{"formula": "triclinic AlGa₃In₂P₂As₄", "sg": "P1, #1", "xc": "LDA", "mh* (harmonic average over directions) [m_0]": 0.146, "alloy formation enthalpy from the R3 parent compounds Ga₅AlP₂As₄ and In₅AlP₂As₄ [meV atom⁻¹]": 10.54}